SrCoF4 (space group I4_1/a); r²SCAN+U (remark: without LO-TO splitting); highest optical phonon frequency at Γ: 464 1/cm
NiTi2Te4 (space group C2/m); r²SCAN; elastic stiffness C11: 97.0 GPa; elastic stiffness C12: 20.6 GPa; elastic stiffness C13: 23.6 GPa; elastic stiffness C22: 98.6 GPa; elastic stiffness C23: 29.3 GPa; elastic stiffness C33: 82.0 GPa
CaTmCuSe2S (space group Cmcm); r²SCAN shifted to the HSE06 gap; refractive index for 589 nm light polarised parallel to the a-axis: 2.82; refractive index for 589 nm light polarised parallel to the b-axis: 2.78; refractive index at 589 nm for light polarized along c: 2.77
Cu2GaAlO4 (space group P-3m1), at 600 kelvin; r²SCAN; lattice thermal conductivity κ_L in the a direction: 14 W/m-K; lattice thermal conductivity along the b axis: 14 W/m-K; phonon thermal conductivity parallel to c: 21 W/m-K
RbLi3Se2 (space group C2/m); r²SCAN; distance to the convex hull: 38 meV per atom; cohesive energy (E_coh): 3.12 eV atom⁻¹; density: 3.13 g/cm³
Y5Br8 (space group C2/m); r²SCAN+rVV10; L*: 56; a* coordinate in CIELAB color space: 7; b* coordinate in CIELAB colour space: 20; chroma in the CIE L*a*b* colour space: 21
ZnSe (100) (F-43m)/Ca3Ti2O7 (100) (Cmc2_1) interface; r²SCAN+rVV10; W_sep: 1.13 J/m2; minimum atom–atom distance between film and substrate: 1.93 Å; interface dipole potential: 2.20 eV
TiTa3 (space group Cmcm); PBEsol+DMFT; largest screened d-shell local moment in the paramagnetic phase: 0.255 μB; maximum short-time (τ = 0) d-shell moment: 1.624 μB; effective mass enhancement: 1.072
CaMgZn (space group I4mm); PBEsol; lowest optical-branch frequency at the BZ center (negative for an imaginary mode): 139.1 1/cm; phonon-limited in-plane resistivity ρ_ab at 300 K: 15.92 micro-ohm cm; ρ_c (phonon-limited, 300 K): 14.42 micro-ohm cm; λ: 0.412; electron MFP at 300 K: 8.833 nm
U4FeGa12 (space group Im-3m); r²SCAN; U phonon band center: 107 1/cm; Fe phonon band center: 200 1/cm; Ga phonon band center: 144 1/cm
BiNiB3O7 (space group Aem2), at 600 K; r²SCAN+U; 100 × F_cubic/F_harmonic at classical thermal displacements: 16; percentage contribution of four-phonon processes to the scattering of heat-carrying phonons: 9; Wigner coherence term as a percentage of total κ_L: 16
C5H9NO5Rh (space group P-1); r²SCAN+rVV10; computed VBM–CBM gap: 2.3 eV
BaZrO3 (space group R-3c); r²SCAN; mean polar LO phonon energy: 69 meV
BiGe4Te5 (space group Immm); r²SCAN+rVV10; worst-axis ρ_0λ: 25.3 ×10⁻¹⁶ Ω m²
PdPt (space group I4_1/amd); r²SCAN; density of states at the Fermi level with spin-orbit coupling: 1.48 per eV per atom
Sb2N2S3F12 (space group C2); r²SCAN; volume: 16 A^3/atom